Computed values

compound; space group; case; functional; remark; result
rhombohedral MnAuTe₂; R3̄m; -; hybrid DFT (HSE06); -; calculated band gap 0.00 eV
monoclinic Sr₂RuSbO₆; P2₁/c; -; r²SCAN shifted to the HSE06 gap; -; "refractive index at long wavelengths 2.36; electronic permittivity 5.59; refractive index at 589 nm 2.60; birefringence at long wavelengths 0.046; birefringence at 589 nm 0.742; onset of direct absorption at 1 per μm 2.01 eV"
Si₀.₈₉Al₀.₁₁O₁.₁₈₄N₀.₅₀₇ glass; -; -; hybrid DFT (HSE06); a learned potential made the glass; calculated gap with tail states 5.046 eV
double perovskite LiSm₂IrO₆; -; -; DFT (r2SCAN); -; "hole mass (at 18° from a) 4.3 m_e; hole mass (at 18° from the normal to the ab plane) 16 m_e"
tetragonal MgHf₄Zr₅; P4/mmm; -; DFT (r2SCAN); -; "absorption of a small sphere in water (400 to 700 nm) 17 μm²/μm³; absorption of a small sphere in water (700 to 1350 nm) 4.8 μm²/μm³"
zinc blende InP; F4̄3m; Ce_In defect, in the growth that favours it most; r²SCAN+rVV10 with HSE06 band edges; -; "formation energy with Fermi level at valence band top (charge +1) 1.79 eV; formation energy with Fermi level at valence band top (charge 0) 2.04 eV"
hexagonal Ti₄SiPN₂; P6̄m2; -; DFT (r2SCAN); -; volume 12.2 Å³/atom
Rb2CaFeF6; I4/mmm; -; r²SCAN+U shifted to the HSE06 gap; -; "refractive index at long wavelengths 1.49; electronic permittivity 2.22; refractive index at 589 nm 1.50; birefringence at long wavelengths 0.002; birefringence at 589 nm 0.002; Abbe number 84"